DFT results

When Nb2AuC [P63/mmc] is calculated with PBEsol+DMFT, the max. long-lived d moment (PM state) is 0.075 μ_B, the largest instantaneous d-shell magnetic moment is 1.695 μ_B and the quasiparticle mass renormalisation is 1.073.
We ran r²SCAN on Ti2FeRh2CuAl2 [P-4m2] and found that its mean Bader atomic volume of titanium is 9.3 Å3, its mean Bader atomic volume of iron is 15.2 Å3, its mean Bader atomic volume of rhodium is 22.6 Å3, its mean Bader atomic volume of copper is 15.2 Å3 and its mean Bader atomic volume of aluminum is 7.1 Å3.
We ran r2SCAN with HSE06 band edges on the Ta_{i} defect in 4H-SiC (in the growth regime where the defect forms most readily) and found that its defect formation energy ΔHD,q (q = -1, EF = EV) is 14.54 eV.
We ran r2SCAN+rVV10 on rhombohedral GaBePSe [R3m] and found that its average volume per atom is 18.8 Å³/atom.
When monoclinic Pt9Ho2Ge3 [C2/c] is calculated with r²SCAN, the number of electrons in occupied 4p states per Ge atom is 2.8 and the centroid of the occupied Ge 4p PDOS (EF = 0) is -5.04 eV.
We ran HSE06 + spin-orbit coupling on n-type carriers in trigonal TlAs2O6 [P-31m] and found that its thermopower at room temperature for a doping level of 1e+18 cm⁻³ is -338 μV K⁻¹, its thermopower at room temperature for a doping level of 1e+19 cm⁻³ is -156 μV K⁻¹ and its thermopower at room temperature for a doping level of 1e+20 cm⁻³ is -44 μV K⁻¹.
When monoclinic Zn3CuFe [P2_1/m] is calculated with r²SCAN, the calculated electronic band gap is 0.00 eV.
When cubic InNiGe [F-43m] is calculated with optB88-vdW, the lowest optical-branch frequency at the BZ center (negative for an imaginary mode) is 139.1 cm⁻¹.
We ran GGA-PBEsol on tetragonal CuAg2PS4(100) [I-4] (film thickness 13.8 Å) and found that its surface IP is 5.68 eV.
When Ni2B(211) on NaAlF4(010) is calculated with r2SCAN+rVV10, the shortest interatomic distance across the interface is 2.40 angstrom and the potential step due to the interface dipole is 1.12 eV.
We ran HSE12 on Zr3NbAl2C2 [P3m1] and found that its calculated electronic band gap is 0.00 eV.
When cotunnite PbCl2(001) (film thickness 10.0 Å) is calculated with HSE, the CBM depth below vacuum is 4.02 eV.
We ran r²SCAN on monoclinic Be2Ge2As3P [C2] and found that its bulk modulus is 80 GPa.
When hexagonal FeCuLa2O5 [P-6m2] is calculated with r2SCAN+U, the net spin moment is 0.00 Bohr magnetons per atom.
We ran r²SCAN on tetragonal Ga2AgRhLa [P4/nmm] and found that its lanthanum 5d density of states at the Fermi energy per eV per lanthanum atom is 0.80, its lanthanum 4f density of states at the Fermi energy per eV per lanthanum atom is 0.090, its rhodium 4d density of states at the Fermi energy per eV per rhodium atom is 0.29, its silver 4d density of states at the Fermi energy per eV per silver atom is 0.077, its gallium 4s density of states at the Fermi energy per eV per gallium atom is 0.048 and its gallium 4p density of states at the Fermi energy per eV per gallium atom is 0.51.
We ran GGA-PBEsol on tetragonal AgCo2Hf2 [P4/mbm] and found that its second-order elastic constant C33 is 206.3 GPa, its second-order elastic constant C44 is 72.53 GPa, its Poisson's ratio from the Hill-averaged bulk and shear moduli is 0.340, its polycrystalline longitudinal sound velocity is 4.380 km/s, its aggregate shear-wave velocity VS is 2.154 km/s and its Debye temperature from elastic constants is 288.9 K.
When YTaO4(11-1) on TaON(111) is calculated with r2SCAN+rVV10, the separation work is 2.35 J m⁻², the shortest interatomic distance across the interface is 1.99 angstrom and the potential step due to the interface dipole is -0.424 eV.
When Zr4N3 [C2/m] is calculated with r²SCAN, the modulus of rigidity is 111 GPa, the Young's modulus (Y) is 283 GPa, the Poisson ratio (ν) is 0.28, the volumetric mass density is 6.97 g/cc, the incompressibility K is 209 GPa and the universal elastic anisotropy (AU) is 0.05.
When tetragonal In8ZnMg2 [P4/mmm] is calculated with r²SCAN, the Bader partial charge averaged over Mg sites is 1.43 e, the Bader partial charge averaged over Zn sites is -0.15 e and the Bader partial charge averaged over In sites is -0.34 e.
When tetragonal ZnIr2Zr2 [P4/mbm] is calculated with MACE-MPA-0 (machine-learned potential), the lowest optical-branch frequency at the BZ center (negative for an imaginary mode) is -61.59 cm⁻¹.
When Co2Ni5Rh5 [C2/m] is calculated with r²SCAN, the Vzz at the Co nucleus is 1.92 ×10²¹ V/m², the ηQ(Co) is 0.65, the magnitude of e²qQ/h at the Co site is 19.5 MHz and the highest nuclear quadrupole resonance frequency of cobalt is 3.99 MHz.
We ran HSE06 + spin-orbit coupling on n-type carriers in monoclinic BaSe2O5 [P2_1/c] and found that its thermopower at room temperature for a doping level of 1e+18 cm⁻³ is -676 μV K⁻¹, its thermopower at room temperature for a doping level of 1e+19 cm⁻³ is -478 μV K⁻¹, its thermopower at room temperature for a doping level of 1e+20 cm⁻³ is -279 μV K⁻¹ and its thermopower at room temperature for a doping level of 1e+21 cm⁻³ is -87 μV K⁻¹.
We ran r2SCAN+rVV10 on orthorhombic CaNaCs2Br5 [Cmc2_1] and found that its density of states effective mass for electrons is 0.43 mₑ, its 300 K effective density of conduction-band states NC is 7.1e+18 per cm³, its splitting between the lowest and second-lowest conduction bands is 0.09 eV, its hole effective mass is 12 mₑ, its DOS effective mass m*_DOS (holes) is 12 mₑ and its Nv at room temperature is 1.1e+21 per cm³.
When triclinic CrMnO3 [P-1] (T = 600 K) is calculated with r2SCAN+U, the lattice thermal conductivity κL is 10 W m-1 K-1, the isotopically pure κph is 10 W m-1 K-1, the lattice thermal conductivity κL for 100 nm grains is 7.2 W m-1 K-1, the lattice thermal diffusivity αL is 2.7 mm²/s, the volumetric heat capacity at constant volume is 3.80 MJ/(m³ K) and the heat-capacity-weighted anharmonic phonon linewidth as a percentage of frequency is 1.9.